Calculated properties

Formula; Symmetry; System; Method; Remark; Result; experiment
Sr2MgAu; Amm2, no. 38; -; DFT-r2SCAN; -; "C44 13.0 GPa; C55 12.0 GPa; C66 14.0 GPa"; -
antifluorite dimagnesium stannide; Fm-3m, no. 225; -; DFT-r2SCAN; -; "mean CLTE (100 K) 9.8 ppm/°C; mean CLTE (200 K) 14.4 ppm/°C; mean CLTE (300 K) 15.6 ppm/°C; mean CLTE (400 K) 16.1 ppm/°C; mean CLTE (500 K) 16.3 ppm/°C; mean CLTE (700 K) 16.6 ppm/°C"; linear thermal expansion coefficient = 16 10⁻⁶/K (300 K)
BeAl2Po4; I-4, no. 82; -; r2SCAN+rVV10; -; "shortest Be–Po bond length 2.57 Å; shortest Al–Po bond length 2.73 Å"; -
germanium-III; -; absolute temperature 300 K; DFT-r2SCAN; -; "frequency ω at which the normalized cumulative κL of 100 nm grains reaches 50% 64 cm⁻¹; frequency ω at which the normalized cumulative κL of 100 nm grains reaches 90% 140 cm⁻¹"; -
SrSi6; Cmcm, no. 63; -; DFT-r2SCAN; -; "critical temperature for superconductivity with Coulomb parameter μ* = 0.10 1.8 K; critical temperature for superconductivity with Coulomb parameter μ* = 0.16 0.47 K"; -
PZT 20/80; Cmm2, no. 35; missing O atom, at (0, 0.5, 0.89) on the 2b Wyckoff position; r2SCAN with HSE06 band edges; further charges may be stable; "zero-phonon transition energy for hole capture by the q = +1 defect 2.52 eV; reorganization energy for hole capture by the q = +1 defect 0.73 eV; average phonon energy ⟨ħω⟩ for hole trapping at a defect of charge +1 45 meV; lower bound on the Huang–Rhys factor S for hole capture in charge state +1 16.3; classical hole capture barrier (q = +1) 1.10 eV; free-to-bound emission peak (radiative hole capture, initial q = +1) 1.79 eV"; -
Ba3CoO4; C2/c, no. 15; -; DFT-HSE06; -; "max. abs. magnetic moment per Co atom (within atomic spheres) 2.37 Bohr magnetons; max. abs. magnetic moment per O atom (within atomic spheres) 0.15 Bohr magnetons"; -
ScVPd6; P4/mmm, no. 123; -; DFT-r2SCAN; -; "electric field gradient Vzz at Sc 0.30 ×10²¹ V/m²; electric field gradient asymmetry η at the scandium nucleus 0.00; absolute value of eQV_zz/h at the scandium nucleus 1.60 MHz; highest Sc NQR frequency 0.343 MHz; electric field gradient Vzz at V -1.83 ×10²¹ V/m²; electric field gradient asymmetry η at the vanadium nucleus 0.00"; -
Ta4AlC3; P6_3/mmc, no. 194; -; MS2; -; formation energy -0.5 eV atom⁻¹; -
Ra3OsO6; I4/m, no. 87; -; DFT-r2SCAN; -; magnetic moment 0.0 μB/atom; -
MgZn2(AsO4)2; P2_1/c, no. 14; substitutional Dy impurity at the Zn site, at the allowed chemical potentials that minimize its formation energy; r2SCAN with HSE06 band edges; -; "E_form at the VBM (q = +1) -1.29 eV; E_form at the VBM (q = -1) 7.45 eV"; -
YZn11Al; C2/m, no. 12; -; DFT-r2SCAN; -; ρλ figure of merit along the worst transport axis 19.1 ×10⁻¹⁶ Ω m²; -
RbAuO2; Cmcm, no. 63; -; DFT-r2SCAN; -; magnetic moment 0.0 μB/atom; -
CsAlF4; P-62m; -; DFT-r2SCAN; -; "mh* (ab plane) 49 m₀; effective hole mass along the crystallographic c axis 12 m₀"; -
Ta3Ti5; P4/mmm, no. 123; -; DFT-r2SCAN; -; density of states within about 0.2 eV of the Fermi energy 1.888 states/eV per atom; -
PaRu3H; Pm-3m; -; DFT-r2SCAN; -; "unscreened free-carrier plasma energy ħω_p 6.97 eV; ħω of the lowest plasmon 12.26 eV; plasmonic quality factor −ε1/ε2 at 633 nm 0.13; solar-weighted absorptance of an optically thick sample 36 %; visible transmittance T_vis at a film thickness of 10 nm 24 %; average imaginary part of the interband relative permittivity (800–2500 nm) 43"; -